Calculated properties

Crystal & Symmetry & Case & Functional & Remark & Result \\
\hline
vanadium dioxide & C2/m & in the MnO2 lattice & PBEsol & - & electronic density of states near the Fermi level (within about 0.2 eV) 0.444 states/eV per atom; spin polarisation in the vicinity of the Fermi level 94.91 %; max. atomic spin moment ms 1.000 μB \\
intermetallic V7Re & I4/mmm & - & AM05 & - & electronic density of states near the Fermi level (within about 0.2 eV) 1.355 states/eV per atom \\
intermetallic HfAuAl & P63/mmc & - & HSE06 & - & electronic density of states near the Fermi level (within about 0.2 eV) 0.416 states/eV per atom; relative total energy (F-43m phase taken as zero) 13.31 meV atom⁻¹ \\
molybdenum diarsenide(110) surface & C2/m & t_film = 6.1 Å & PBEsol & - & electronic density of states near the Fermi level (within about 0.2 eV) 0.743 states/eV per atom \\
intermetallic Ti2Ir3Al & P4/mmm & - & AM05 & - & electronic density of states near the Fermi level (within about 0.2 eV) 0.605 states/eV per atom \\
PdNiTe4 (palladium nickel telluride) & P2/m & shear strain of +6.75% between the [001] and [010] directions & LDA & - & electronic density of states near the Fermi level (within about 0.2 eV) 0.465 states/eV per atom; strain energy 14.96 meV atom⁻¹; shear stress 3.092 GPa \\
Ba4SnP (barium tin phosphide) & P4/mmm & in the Sr4SnP lattice & MS1 & - & electronic density of states near the Fermi level (within about 0.2 eV) 0.625 states/eV per atom \\
half-Heusler CuMgSb & - & in the MgRhSb lattice & LDA & - & electronic density of states near the Fermi level (within about 0.2 eV) 0.144 states/eV per atom \\
Hf3CN2 & Immm & on the lattice of Hf3BN2 & r2SCAN+SOC & - & electronic density of states near the Fermi level (within about 0.2 eV) 0.256 states/eV per atom \\
Cu3Au-type Pt3Ti & - & - & PBEsol & doubtful & electronic density of states near the Fermi level (within about 0.2 eV) 0.453 states/eV per atom \\
intermetallic WFe3 & Pm-3m & - & PBEsol & - & electronic density of states near the Fermi level (within about 0.2 eV) 1.058 states/eV per atom; ⟨vF⟩ 3.089 10⁵ m/s; spin polarisation in the vicinity of the Fermi level -44.69 %; max. atomic spin moment ms 0.663 μB \\
BaBiS3 (barium bismuth sulfide) & Pm-3m & - & TM & - & electronic density of states near the Fermi level (within about 0.2 eV) 0.444 states/eV per atom \\